Computed values

orthorhombic Hf$_2$IrO$_8$V in Cmm2, No. 35
functional: PET-OMAD-S (machine-learned potential)
volume per atom: 11.2 Å³/atom

Bi2Ge2Se5 in P-3m1
functional: HSEsol
calculated energy band gap: 0.74 eV

tetragonal AlO$_3$Pr in I4/mcm, No. 140
functional: DFT-r2SCAN
density ρ: 6.68 g/cc
E$_{hull}$ (compound itself excluded from the hull): -96 meV/atom

tetragonal AsMnO$_8$Y$_2$ in I$\bar{4}$m2, No. 119
functional: r²SCAN+U
compression modulus: 137 GPa

ErAs (100)/TaO$_2$ (110) junction
functional: r²SCAN+rVV10
work of separation (WoS): 1.28 J m-2
minimum distance across the interface d$_{min}$: 2.23 Å
junction contact potential: 0.45 eV

hexagonal AlInN$_2$Ti$_4$ in P$\bar{6}$m2, No. 187
functional: DFT-r2SCAN
reflectivity for light of wavelength 450 nm: 52 %
reflectivity for light of wavelength 550 nm: 53 %
reflectivity for light of wavelength 633 nm: 50 %
reflectivity for light of wavelength 650 nm: 50 %

alpha-quartz SiO2 in P3221, Hf on Si's site next to interstitial H
functional: DFT-HSE06
E$_{bind}$ (Hf$_{\mathrm{Si}}$ (q = 0) + H$_{\mathrm{i}}$ (q = +1) -> (Hf$_{\mathrm{Si}}$–H$_{\mathrm{i}}$) (q = +1), positive means attraction): 0.27 eV
E$_{bind}$ (Hf$_{\mathrm{Si}}$ (q = 0) + H$_{\mathrm{i}}$ (q = -1) -> (Hf$_{\mathrm{Si}}$–H$_{\mathrm{i}}$) (q = -1), positive means attraction): 0.78 eV

triclinic C$_{18}$H$_{10}$N$_2$O in P$\bar{1}$, No. 2
functional: r²SCAN+rVV10 shifted to the HSE06 gap
calculated E$_{onset}$ − E$_g$: 0.06 eV
absorption threshold for vertical transitions at α = 10 μm⁻¹: 2.71 eV
direct optical absorption coefficient α at λ = 589 nm: 0.00 per μm
ideal solar cell efficiency η (thickness L = 0.5 μm, direct absorption): 9.8 %

monoclinic CsFeO$_2$ in Cc, No. 9
functional: DFT-HSE06
calculated direct gap E$_g$^dir: 4.86 eV
density ρ: 4.94 g/cc
E$_{hull}$ (compound itself excluded from the hull): -117 meV/atom

alluaudite-type H$_2$Mn$_3$NaO$_{12}$P$_3$
functional: DFT-HSE06
magnitude of the largest Mn magnetic moment within atomic spheres: 4.32 μB

pyrochlore Ca$_2$O$_7$Ta$_2$
functional: DFT-r2SCAN
temperature derivative of the conduction band minimum energy at room temperature without thermal expansion: -0.26 meV/K
zero-point shift ΔE$_{CBM}$ excluding lattice expansion: -246 meV
CBM renormalization at room temperature without thermal expansion: -285 meV

monoclinic Ca$_2$LaO$_6$Ta in C2/m, No. 12
functional: DFT-PBEsol
frequency of the lowest Γ-point optical mode (negative values denote imaginary frequencies): -38.69 cm^-1
average high-frequency dielectric constant: 4.510
polarization-averaged long-wavelength refractive index: 2.124

cubic B$_{12}$KNp in Fm$\bar{3}$m, No. 225
functional: DFT-r2SCAN
volume per atom: 10.3 Å³/atom

rhombohedral NaAg2ScCl6 in R-3, uniaxial strain ε = -2% along [1-100]
functional: DFT-PBEsol
volume per atom: 23.1 Å³/atom

tetragonal CaIn$_6$Mg in P4/mmm, No. 123
functional: DFT-r2SCAN
volume per atom: 25.1 Å³/atom

δ-B$_2$H$_8$Mg
functional: r²SCAN+SOC
valence-band spin splitting: 0.00 meV
conduction-band spin splitting Δ$_c$: 0.00 meV

Li$_2$O (111)/MgO$_2$H$_2$ (0001) junction
functional: r²SCAN+rVV10
work of separation (WoS): 0.819 J m-2
minimum distance across the interface d$_{min}$: 1.66 Å
interface dipole barrier: 0.317 eV

hexagonal CuO$_2$Tm in P6$_3$/mmc, No. 194
functional: DFT-r2SCAN
formation energy from the elements: -2.68 eV atom⁻¹

trigonal B$_2$H$_2$O$_3$Sn in P31m, No. 157, on the lattice of SnB2O3F2
functional: r²SCAN+rVV10
frequency of the lowest Γ-point optical mode (negative values denote imaginary frequencies): 141.8 cm^-1

NpO2Cl in P21/m
functional: r²SCAN+rVV10
electron effective mass: 4.00 m₀

trigonal IrMo$_2$O$_6$ in P$\bar{3}$m1, No. 164, at 10 GPa
functional: SCAN
remark: not the ground state
calculated energy band gap: 0.00 eV

tetragonal Al$_2$BGaN$_4$ in I$\bar{4}$2m, No. 121, at 3 GPa
functional: DFT-PBEsol
static dielectric constant κ: 9.4

monoclinic Nb$_2$O$_{15}$Pb$_2$Se$_4$ in C2/c, No. 15
functional: MS2
lattice parameter along the a axis: 26.651 Å
lattice parameter b: 7.071 Å
unit cell dimension c: 7.706 Å
angle β between lattice vectors a and c: 94.41 deg

tetragonal Ag$_4$BaMg$_2$ in I4/mmm, No. 139
functional: DFT-r2SCAN
shear elastic modulus: 20.9 GPa
Young modulus: 55.4 GPa
Poisson's ratio: 0.32
density ρ: 6.53 g/cc
B: 52.2 GPa
universal elastic anisotropy index: 0.42

hexagonal CTa$_3$ in P6$_3$/mmc, No. 194, (20$\bar{2}$3)-oriented surface
functional: DFT-r2SCAN
surface energy per unit area: 2.71 J m-2

orthorhombic F$_6$Rh
functional: r²SCAN+rVV10
electron m* (∥ b): 28 m₀
effective mass of electrons along the crystallographic a axis: 39 m₀

Fe2TiO4 in C2/c, at 300 K
functional: r²SCAN+U
third-order anharmonic force in classically sampled thermal configurations as a percent of the harmonic force: 18
4ph percentage of the scattering rate of heat-carrying modes: 10
100 × κ$_C$/(κ$_P$ + κ$_C$): 22

clinopyroxene GeMnO$_3$
functional: r²SCAN+U and HSE06
electronic part of the relative permittivity (ε$_{el}$): 3.54
ionic permittivity: 6.36
refraction index: 1.88
optical birefringence: 0.045
sub-bandgap reflectance: 0.093
electronic polarisability: 6.52 Å³ per formula unit
experimental value: GeMnO3 (orthopyroxene (enstatite type), Pbca): refractive index 1.834 (single crystal, at 589 nm, greatest principal value)

monoclinic Ga$_2$P$_4$Sr$_3$ in C2/c, No. 15, p-type conduction
functional: HSE06+SOC
thermopower S with 1e+18 carriers/cm³ at room temperature: 394 μV K⁻¹
thermopower S with 1e+19 carriers/cm³ at room temperature: 206 μV K⁻¹
thermopower S with 1e+20 carriers/cm³ at room temperature: 71 μV K⁻¹
thermopower S with 1e+21 carriers/cm³ at room temperature: 27 μV K⁻¹

3R-MoSe$_2$, interstitial H
functional: r²SCAN+rVV10 with HSE06 band edges
(+1/0) level relative to the valence band maximum: 1.00 eV
(+1/0) level's depth below the conduction band minimum: 0.41 eV

rhombohedral As$_2$Ga$_5$P$_2$Sb in R3m, No. 160, +1% biaxial strain in the (10-10) plane, other dimensions held
functional: DFT-PBEsol
frequency of the lowest Γ-point optical mode (negative values denote imaginary frequencies): 38.55 cm^-1

tetragonal Pd$_4$SrZn$_8$ in I4/mmm, No. 139
functional: DFT-r2SCAN
average Bader charge of Sr: 1.37 e
average Bader charge of Pd: -0.69 e
average Bader charge of Zn: 0.17 e